Crystal & Space group & Method & Remark & Result \\
\hline
Sc3RhS6 & C2/c & r2SCAN+rVV10 & - & cell volume V (40 atoms) 795.2 Å³ \\
Cu2ZnGeS2Te2 & Fmm2 & PET-MAD-S 1.6 (machine-learned potential) & - & cell volume V (Z = 4) 725.4 Å³ \\
tetragonal CoNiZnF$_{6}$ & P4$_{2}$nm, #102 & PBE+U & - & cell volume V 214.6 Å³; number of atoms in the cell 18 \\
rutile TiO$_{2}$ & - & DFT (PBE) & - & cell volume V 64.14 Å³; number of formula units Z 2 \\
hexagonal Sc$_{2}$TaSbN$_{4}$ & P$\bar{6}$m2, #187 & PET-MAD-S 1.6 (machine-learned potential) & - & cell volume V (Z = 1) 94.64 Å³ \\
rhombohedral Si$_{2}$GeSn & R3m, #160 & OFR2 & - & cell volume V (hexagonal axes) 285.3 Å³; number of formula units Z 3 \\
orthorhombic AgZnTe$_{2}$ & Amm2, #38 & PET-OMAD-S (machine-learned potential) & - & cell volume V 927.7 Å³; number of atoms in the cell 32 \\
V3PdCu & I4mm & r2SCAN meta-GGA & - & cell volume V 131.8 Å³; number of formula units Z 2 \\
trigonal Be$_{6}$B$_{2}$Se$_{9}$ & P31m, #157 & r2SCAN meta-GGA & - & cell volume V 294.6 Å³; number of formula units Z 1 \\
cubic ordered Ga$_{0.75}$Al$_{0.25}$ & Pm$\bar{3}$m, #221 & r2SCAN meta-GGA & - & cell volume V (4 atoms) 68.60 Å³; volume per atom 17.15 Å³ \\
monoclinic GaAl$_{3}$B$_{2}$N$_{6}$ & Cm, #8 & DFT-LDA & - & cell volume V 260.5 Å³; number of formula units Z 2 \\
K2Sb2Si5O16 & P1 & r2SCAN meta-GGA & - & cell volume V 263.5 Å³; number of formula units Z 1; volume per atom 10.54 Å³ \\
FeO & Fm-3m & DFT-LDA & - & cell volume V (8 atoms) 70.40 Å³; volume per atom 8.800 Å³ \\
trigonal Ba$_{6}$Ge$_{14}$Si$_{9}$TeO$_{54}$ & P3, #143 & r2SCAN meta-GGA & - & cell volume V (84 atoms) 1161 Å³ \\
cubic Ti$_{6}$PtIn & Pm$\bar{3}$, #200 & optB88-vdW & - & cell volume V 134.2 Å³; number of atoms in the cell 8 \\
monoclinic CrWO$_{4}$ & C2/m, #12 & r2SCAN meta-GGA & - & cell volume V 250.6 Å³; number of atoms in the cell 24 \\
orthorhombic Ag$_{2}$S & P2$_{1}$2$_{1}$2$_{1}$, #19 & r2SCAN meta-GGA & - & cell volume V 219.5 Å³; number of formula units Z 4 \\
MgO & Fm-3m & PBE+D3(BJ) & - & cell volume V 75.77 Å³; number of atoms in the cell 8 \\
cubic AlNbO$_{4}$ & F$\bar{4}$3m, #216 & PBE0-1/3 & - & cell volume V 556.0 Å³; number of atoms in the cell 24 \\
orthorhombic MnGaB & Cmmm, #65 & CHGNet 0.3.0 (machine-learned potential) & - & cell volume V 138.2 Å³; number of atoms in the cell 12 \\
hexagonal Hf$_{3}$InB$_{4}$ & P$\bar{6}$m2, #187 & r2SCAN meta-GGA & - & cell volume V (8 atoms) 103.0 Å³ \\
cubic BaZrO$_{3}$ & Pm$\bar{3}$m, #221 & r2SCAN meta-GGA & - & cell volume V 74.35 Å³; number of formula units Z 1; volume per atom 14.87 Å³ \\
monoclinic Pb$_{2}$Se$_{3}$ & C2/c, #15 & PET-OMat-S (machine-learned potential) & doubtful: it relaxed to a cell whose proportions differ from the given one's by over 8% & cell volume V 588.4 Å³; number of atoms in the cell 20 \\
tetragonal Y$_{2}$GaSi$_{2}$ & P4/mbm, #127 & HSE06 hybrid DFT & - & cell volume V 204.3 Å³; number of atoms in the cell 10 \\
cubic NiIr$_{3}$Ga$_{4}$ & Im$\bar{3}$m, #229 & DFT (PBEsol) & - & cell volume V (16 atoms) 215.4 Å³ \\
NiSi2 & Pnnm & DFT-LDA & - & cell volume V 77.70 Å³; number of atoms in the cell 6 \\
cubic BaB$_{6}$ & Pm$\bar{3}$m, #221 & PBE0 & - & cell volume V 77.07 Å³; number of atoms in the cell 7 \\
orthorhombic W$_{3}$Cr & Cmmm, #65 & HSE06 hybrid DFT & - & cell volume V (8 atoms) 118.5 Å³; volume per atom 14.81 Å³ \\
orthorhombic WNb & Cmmm, #65 & MACE-MPA-0 (machine-learned potential) & - & cell volume V (Z = 2) 68.02 Å³ \\
monoclinic Na$_{3}$TiCo$_{2}$O$_{6}$ & C2/m, #12 & DFT (PBEsol) & doubtful & cell volume V 235.7 Å³; number of atoms in the cell 24 \\
orthorhombic B$_{3}$NP$_{2}$ & Imm2, #44 & r2SCAN meta-GGA & - & cell volume V 115.4 Å³; number of atoms in the cell 12 \\
hexagonal Zr$_{5}$AlSb$_{3}$ & P6$_{3}$/mcm, #193 & r2SCAN meta-GGA & - & cell volume V 382.1 Å³; number of atoms in the cell 18 \\